Simulation summary

## tetragonal CuAgI$_2$ (I$\bar{4}$2d)
DD-r2SCANH with spin-orbit coupling results
smallest vertical gap relative to the band gap E$_g$, both from DD-r2SCANH: 0.00 eV

## tetragonal BeZnTe$_2$ (P$\bar{4}$m2)
DD-r2SCANH with spin-orbit coupling results
smallest vertical gap relative to the band gap E$_g$, both from DD-r2SCANH: 0.34 eV

## YZrO3 (C2)
DD-r2SCANH with spin-orbit coupling results
smallest vertical gap relative to the band gap E$_g$, both from DD-r2SCANH: 0.05 eV

## tetragonal Y$_2$O$_2$Se (I4/mmm)
DD-r2SCANH with spin-orbit coupling results
smallest vertical gap relative to the band gap E$_g$, both from DD-r2SCANH: 0.40 eV

## orthorhombic SnGaIn$_2$HgP$_5$ (C222$_1$)
DD-r2SCANH with spin-orbit coupling results
smallest vertical gap relative to the band gap E$_g$, both from DD-r2SCANH: 0.00 eV

## CdZnInSbTe2 (Cc)
DD-r2SCANH with spin-orbit coupling results
smallest vertical gap relative to the band gap E$_g$, both from DD-r2SCANH: 0.00 eV

## RbCaVO4 (P21/m)
DD-r2SCANH with spin-orbit coupling results
smallest vertical gap relative to the band gap E$_g$, both from DD-r2SCANH: 0.00 eV

## Mg2Ga2S5 (P-3m1)
DD-r2SCANH with spin-orbit coupling results
smallest vertical gap relative to the band gap E$_g$, both from DD-r2SCANH: 0.00 eV